Simulation summary

[r2SCAN+rVV10 with HSE06 band edges] InGaAs2(100) [zincblende (110)]/PbZrO3(100) interface, coincidence cell 3: valence band offset E_v(InGaAs2) − E_v(PbZrO3) = 1.17 eV, conduction band offset E_c(InGaAs2) − E_c(PbZrO3) = -1.81 eV
[r2SCAN+rVV10 with HSE06 band edges] NaLuS2(0001)/Bi2O2Se(101) interface: valence band offset E_v(NaLuS2) − E_v(Bi2O2Se) = 0.00255 eV, conduction band offset E_c(NaLuS2) − E_c(Bi2O2Se) = 2.30 eV
[r2SCAN+rVV10 with HSE06 band edges] CdZnTe2(112) [zincblende (110)]/AgAlSe2(101) interface: valence band offset E_v(CdZnTe2) − E_v(AgAlSe2) = 0.537 eV, conduction band offset E_c(CdZnTe2) − E_c(AgAlSe2) = -0.246 eV
[r2SCAN+rVV10 with HSE06 band edges] Ta2O5(100)/BeS(110) interface: valence band offset E_v(Ta2O5) − E_v(BeS) = -2.28 eV, conduction band offset E_c(Ta2O5) − E_c(BeS) = -1.67 eV
[r2SCAN+rVV10 with HSE06 band edges] SiC(110) (F-43m)/BaS(100) interface: valence band offset E_v(SiC) − E_v(BaS) = 0.959 eV, conduction band offset E_c(SiC) − E_c(BaS) = 0.118 eV
[r2SCAN+rVV10 with HSE06 band edges] GaSb(110)/PbTi3O7(100) interface: valence band offset E_v(GaSb) − E_v(PbTi3O7) = 2.25 eV, conduction band offset E_c(GaSb) − E_c(PbTi3O7) = -0.42 eV
[r2SCAN+rVV10 with HSE06 band edges] P63/mmc GaSe(0001) on Pnma InSbS3(001): valence band offset E_v(GaSe) − E_v(InSbS3) = 1.06 eV, conduction band offset E_c(GaSe) − E_c(InSbS3) = 0.70 eV
[r2SCAN+rVV10 with HSE06 band edges] trigonal SiO2(01-11)/MgV2O6(001) interface: valence band offset E_v(SiO2) − E_v(MgV2O6) = -0.34 eV, conduction band offset E_c(SiO2) − E_c(MgV2O6) = 3.54 eV
[r2SCAN+rVV10 with HSE06 band edges] Pm-3m SrZrO3(100) on I-42m Ag2BaGeS4(001): valence band offset E_v(SrZrO3) − E_v(Ag2BaGeS4) = -2.53 eV, conduction band offset E_c(SrZrO3) − E_c(Ag2BaGeS4) = 0.69 eV
[r2SCAN+rVV10 with HSE06 band edges] CaF2(111)/GaP(111)B interface, coincidence cell 2: valence band offset E_v(CaF2) − E_v(GaP) = -5.14 eV, conduction band offset E_c(CaF2) − E_c(GaP) = 2.14 eV
[r2SCAN+rVV10] ZnSe(110)/Ga2AsP(100) [zincblende (110)] interface (remark: not checked against measurements): valence band offset E_v(ZnSe) − E_v(Ga2AsP) = -0.67 eV, conduction band offset E_c(ZnSe) − E_c(Ga2AsP) = -0.29 eV
[r2SCAN+rVV10 with HSE06 band edges] MgF2(100)/AlNbO4(20-1) interface: valence band offset E_v(MgF2) − E_v(AlNbO4) = -4.02 eV, conduction band offset E_c(MgF2) − E_c(AlNbO4) = 0.497 eV
[r2SCAN+rVV10 with HSE06 band edges] cubic ZnS(110)/As2Te3(100) interface: valence band offset E_v(ZnS) − E_v(As2Te3) = -1.27 eV, conduction band offset E_c(ZnS) − E_c(As2Te3) = 1.47 eV
[r2SCAN+rVV10 with HSE06 band edges] F-43m ZnTe(110) on Cmcm InI(010): valence band offset E_v(ZnTe) − E_v(InI) = -0.37 eV, conduction band offset E_c(ZnTe) − E_c(InI) = 0.25 eV
[r2SCAN+rVV10 with HSE06 band edges] AlGaAs2(100) [zincblende (110)]/LaVO4(010) interface: valence band offset E_v(AlGaAs2) − E_v(LaVO4) = 3.74 eV, conduction band offset E_c(AlGaAs2) − E_c(LaVO4) = 0.37 eV
[r2SCAN+rVV10 with HSE06 band edges] TiO2(100) (P4_2/mnm)/MgO(100) interface: valence band offset E_v(TiO2) − E_v(MgO) = 0.36 eV, conduction band offset E_c(TiO2) − E_c(MgO) = -2.96 eV